DFT-HSE06 predicts that CdZn$_{3}$Te$_{2}$S$_{2}$ (No. 38) (remark: doubtful: it includes the strain energy of another functional's geometry) has an energy of mixing from CdZn3S4 and CdZn3Te4 in the Amm2 structure of 56.22 meV/atom.